First-principles data

rhombohedral SrIn2Ge2As2 in R-3m, No. 166 by r2SCAN+rVV10 -> density 5.47 g/cm³, energy above competing phases 23 meV/atom, cohesive energy 3.61 eV/atom, states at Fermi level 0.01 per eV per atom